First-principles data

[r²SCAN] CaSc2Se4 (Cmcm): nearest neighbours (Sc–Se) = 2.64 Å, nearest neighbours (Ca–Se) = 2.88 Å
[HSE06] Tl2HfSe3 (P21/m), Al on Hf's site: transition level above valence band (0/-1) = 0.00 eV, transition level below conduction band (0/-1) = 1.02 eV
[HSE06+BSE] BaMoO4 (Cmcm): binding energy of the lowest direct exciton = 2.155 eV, energy of the lowest bright exciton = 3.680 eV, refractive index at 589 nm with excitons = 1.866
[AMSET without the carriers' screening of phonons (r²SCAN's bands fitted to HSE06's, with spin-orbit coupling)] Pb2SeS (R-3m), temperature: 900, bands: hse06, carriers: holes, doping: 19: Seebeck coefficient with 10¹⁹ holes per cm³ at 900 K by AMSET = 238 μV/K, peak power factor with holes at 900 K by AMSET = 26.3 μW/(cm K²), peak power factor with holes at 900 K by AMSET along the best axis = 28.2 μW/(cm K²), ratio of the best axis's peak power factor with holes at 900 K by AMSET to the worst axis's at that doping = 1.0
[DD-PBE0] MgZn2Se3 (Pmn21): computed smallest direct gap = 2.805 eV
[PET-MAD-S 1.6 (machine-learned potential)] BaMgCu2P2 (P-3m1), -0.5% biaxial strain in the (11-20) plane (remark: without LO-TO splitting): top optical phonon = 267 cm-1
[r²SCAN+rVV10 shifted to the HSE06 gap] Ba2 S5 Sc1 Y1 (Cmc2₁, orthorhombic): refractive index at 589 nm (along a) = 2.45, refractive index at 589 nm (along b) = 2.50, refractive index at 589 nm (along c) = 2.43
[r²SCAN and HSE06] Ca3 Cr1 N3 (Cmcm, orthorhombic): strongest infrared line = 722 cm-1, strongest infrared line's intensity = 2190 km/mol, total infrared intensity = 8410 km/mol, highest polar longitudinal frequency = 870 cm-1
[r²SCAN+rVV10 with HSE06 band edges] Se1 Te2 Zn3 (Cc, monoclinic), selenium antisite on the tellurium site (SeTe), Wyck. 4a, frac. coords. 0.39 0.25 0.64, most defect-favoring growth limit: formation energy with Fermi level in mid gap = 0.04 eV
[PBEsol] N1 Ta1 W1 (P31m, trigonal), neutral nitrogen vacancy (VN) (site 1 of 2), 27 atoms per supercell: density of states within about 0.4 eV of the Fermi level = 0.502 states/eV per atom
[r²SCAN] Sr4Cu2Zn3 (C2/m): plasma frequency = 3.23 eV, rms Fermi velocity = 4.41 ×10⁵ m/s, resistivity times mean free path = 22.9 ×10⁻¹⁶ Ω m², lowest plasma frequency = 2.71 eV, highest plasma frequency = 3.86 eV, resistivity times mean free path along best axis = 18.0 ×10⁻¹⁶ Ω m²
[r²SCAN] Ag2 F4 Zn1 (Pbam, orthorhombic): gap slope with pressure = -4.0 meV/GPa, computed gap slope with log volume = 0.24 eV, computed least direct gap slope with log volume = -0.48 eV, hydrostatic bulk modulus = 58.8 GPa
[r²SCAN+rVV10] Ca1 Pb4 Te5 (I4/mmm, tetragonal): volume = 34 Å³/atom
[r²SCAN with HSE06 band edges] LiMg2RuH7 (P63/mmc), interstitial Li, in equilibrium with the phases into which the crystal would decompose: formation energy with Fermi level at valence band top (charge +1) = -2.92 eV, formation energy with Fermi level at valence band top (charge 0) = 1.27 eV
[r²SCAN with HSE06 band edges] chalcopyrite Ga₀.₅Al₀.₅P, gallium vacancy (VGa) (remark: further charges may be stable): unpaired electrons (charge +3) = 0.00, unpaired electrons (charge +1) = 0.00, unpaired electrons (charge -1) = 2, unpaired electrons (charge -2) = 1, unpaired electrons (charge -3) = 0.00
[BEEF-vdW] Nb5P (Cmmm): density of states within about 0.2 eV of the Fermi level = 0.727 states/eV per atom